Calculated properties

Within r²SCAN, Ti<sub>8</sub>O<sub>13</sub> in C2/m is found to have a unit-cell volume of 454.4 Å³ and a number of formula units Z of 2.

Within MEAM (force field), Ni<sub>3</sub>Al<sub>4</sub> in C2/m (remark: doubtful: it relaxed to a cell whose proportions differ from the given one's by over 8%) is found to have a unit-cell volume of 195.3 Å³, a number of atoms in the cell of 14 and a volume per atom of 13.95 Å³.

Within GGA-PBE, CuAu-I GaAlAs<sub>2</sub> is found to have a unit-cell volume of 95.13 Å³ and a number of formula units Z of 1.

Within HSE, Ni<sub>4</sub>Sn<sub>5</sub>Ge<sub>3</sub> in P-43m is found to have a unit-cell volume of 218.7 Å³ and a number of formula units Z of 1.